Calculated properties

MS-B86bl run on NbAgCu4 in F-43m finished: computed band gap = 0.00 eV
r²SCAN run on Nd₂Tb₄O₈(O₂) in C2/m, monoclinic (remark: 4f levels left out) finished: computed band gap = 4.43 eV
r2SCAN+rVV10 run on Ba₂Ni₂SnSbGe₄ in Amm2, orthorhombic finished: computed band gap = 0.00 eV
r2SCAN+U run on FeRh₂O₆ in P3̄1m, trigonal finished: computed band gap = 0.00 eV
HSE run on TlCrSnTe₄ in Pm, monoclinic finished: computed band gap = 0.00 eV
HSE run on Rb₂HgPdCl₆ in I4/mmm, tetragonal finished: computed band gap = 1.86 eV
HSE run on SrPd(PO₄)₂ in C2/c, monoclinic finished: computed band gap = 2.60 eV
HSE run on CoFePt₂ in I4̄m2, tetragonal (remark: not the ground state) finished: computed band gap = 0.00 eV
HSE run on SrPd₄Si₄, (100) film, approximately 8 Å thick, indexed in the unit cell of the ordered structure finished: computed band gap = 0.00 eV
TPSSh run on Tl₂ZrF₆ in P3̄m1, trigonal, pressure: 5 GPa finished: computed band gap = 5.45 eV
GW (G0W0@r2SCAN) run on Ba₅TeS₄ in C2/m, monoclinic finished: computed band gap = 3.25 eV
r²SCAN run on Ba4Sr5Ca2 in C2/m finished: computed band gap = 0.00 eV